First-principles data

Mg2SrN2 in P63/mmc, no. 194
functional: HSE06
unit cell volume: 142.0 Å³
number of atoms in the cell: 10

LaKSi2O6 in Pmn21, no. 31
functional: SevenNet-0 (machine-learned potential)
unit cell volume: 330.8 Å³
number of formula units Z: 2
volume per atom: 16.54 Å³

NaCl-type cadmium(II) selenide
functional: PBEsol
unit cell volume: 178.9 Å³
number of atoms in the cell: 8

PdMgO3 in R-3, no. 148
functional: r2SCAN+rVV10
unit cell volume (hexagonal axes, 30 atoms): 312.9 Å³

Zn3Li3Cu8 in C2/m, no. 12
functional: r²SCAN
unit cell volume: 336.7 Å³
number of atoms in the cell: 28

In2AuPd in P4/mmm, no. 123
functional: SevenNet-l3i5 (machine-learned potential)
remark: doubtful: it relaxed to a cell whose proportions differ from the given one's by over 8%
unit cell volume: 77.69 Å³
number of formula units Z: 1
volume per atom: 19.42 Å³

Ni5Pd4Fe4 in I4/m, no. 87
functional: PBEsol
unit cell volume (26 atoms): 316.3 Å³

AgCuCo6 in Pmm2, no. 25
functional: PBEsol
unit cell volume (8 atoms): 90.81 Å³
volume per atom: 11.35 Å³

Ta2Sb3S4 in P21/m, no. 11
functional: r2SCAN+D4
unit cell volume: 822.6 Å³
number of formula units Z: 4

Zn3Se2S in Imm2
functional: PBE
unit cell volume: 268.9 Å³
number of formula units Z: 2

ZrSi (zirconium monosilicide) in Cmmm, no. 65
functional: PBEsol
unit cell volume: 69.94 Å³
number of atoms in the cell: 4

hexagonal-diamond germanium in P63/mmc, no. 194
functional: LDA
unit cell volume (4 atoms): 87.28 Å³

AgAl in P4/nmm, no. 129
functional: PET-OMAD-S (machine-learned potential)
unit cell volume (Z = 2): 64.80 Å³
volume per atom: 16.20 Å³

Cd2Sb3I in C2/c, no. 15
functional: r2SCAN+rVV10
unit cell volume (24 atoms): 790.6 Å³

Rh2NpGe2 in I4/mmm, no. 139
functional: rVV10
unit cell volume: 184.3 Å³
number of formula units Z: 2
volume per atom: 18.43 Å³

TaVN in P31m
functional: MACE-MPA-0 (machine-learned potential)
unit cell volume (9 atoms): 109.3 Å³

Hf2Zr2C3N in R-3m, no. 166
functional: r²SCAN
unit cell volume (hexagonal axes): 301.3 Å³
number of formula units Z: 3

In3Fe5O12 in P-31m, no. 162
functional: r2SCAN+U
unit cell volume (Z = 3): 691.8 Å³
volume per atom: 11.53 Å³

BiSbTe3 in C2/m
functional: PET-OMat-S+D3(BJ) (machine-learned potential)
unit cell volume: 656.6 Å³
number of atoms in the cell: 20

GaPd3 in Pm-3m, no. 221
functional: SCAN
unit cell volume: 58.06 Å³
number of atoms in the cell: 4
volume per atom: 14.52 Å³

Cd2Mn2CsAs3 in P63/mmc, no. 194
functional: r2SCAN+rVV10
unit cell volume: 410.6 Å³
number of formula units Z: 2

V6Ta7 in R-3m, no. 166
functional: r²SCAN
unit cell volume (hexagonal axes, 39 atoms): 624.0 Å³

ScSbSeTe2 in C2/m, no. 12
functional: LDA
unit cell volume (20 atoms): 561.6 Å³

Ir3BiBa2O12 in C2/m, no. 12
functional: r²SCAN
unit cell volume: 505.1 Å³
number of formula units Z: 2
volume per atom: 14.03 Å³

Ru4Mo3V in P-6m2, no. 187
functional: HISS
remark: doubtful
unit cell volume (8 atoms): 111.8 Å³
volume per atom: 13.98 Å³

Zr2PbMgS6 in Pmm2, no. 25
functional: PET-MAD-S 1.6 (machine-learned potential)
unit cell volume (Z = 1): 280.3 Å³

Cd2Hg2MgS5 in Imm2, no. 44
functional: SCAN+rVV10
unit cell volume: 492.3 Å³
number of atoms in the cell: 20
volume per atom: 24.61 Å³

HgZnSe4C4N4 in I-4, no. 82
functional: r²SCAN
unit cell volume: 623.0 Å³
number of formula units Z: 2

MnRb4Br7 in C2/m, no. 12
functional: r2SCAN+U+rVV10
unit cell volume: 863.3 Å³
number of formula units Z: 2

VSBr3 in Cmm2, no. 35
functional: r2SCAN+U+rVV10
unit cell volume (20 atoms): 545.2 Å³

Mo2VZr2 in R-3m, no. 166
functional: r²SCAN
unit cell volume (hexagonal axes, 15 atoms): 262.5 Å³

rock-salt ZrC in Fm-3m
functional: r2SCAN+D3(BJ)-ATM
unit cell volume: 103.9 Å³
number of atoms in the cell: 8